{"formula": "Fe2VTaSb2", "sg": "Pm", "xc": "DFT-r2SCAN", "second-order elastic constant C11 [GPa]": 231, "second-order elastic constant C12 [GPa]": 104, "second-order elastic constant C13 [GPa]": 58.0, "second-order elastic constant C22 [GPa]": 237, "second-order elastic constant C23 [GPa]": 58.5, "second-order elastic constant C33 [GPa]": 277}